{"compound": "TaNb₂B₆", "space_group": "R3̄m, rhombohedral", "method": "PBEsol", "cell volume (hexagonal axes, 27 atoms) [Å³]": 245.0}
{"compound": "La₂Au₃Ge", "space_group": "Pmm2, orthorhombic", "method": "r²SCAN", "cell volume [Å³]": 144.1, "number of formula units Z": 1}